Simulation summary

r²SCAN run on Ca₇Sc₂O₁₀ (space group #2) finished: total magnetic moment per formula unit = 0.00 μB
r2SCANh run on YAuO₂ (space group #194) finished: net moment = 0.00 μB/formula unit
GGA-PBEsol run on Mn₂Co₄AlGe (space group #123) (remark: another spin order may be lower) finished: net moment per formula unit = 9.00 μB
r²SCAN run on Ca₆Mg₃Al (space group #11) finished: magnetic moment per formula unit = 0.00 μB
r²SCAN run on Sc₃InN₄ (space group #65) finished: total magnetic moment = 0.00 μB per formula unit
GGA-PBEsol run on TiAu₂ (space group #139) finished: net moment = 0.00 μB/formula unit
HSE run on Cs₃P₇ (space group #76) finished: net moment per formula unit = 0.00 μB
r²SCAN run on CsScAu₂Sb₂ (space group #194) finished: magnetic moment = 0.00 μB/formula unit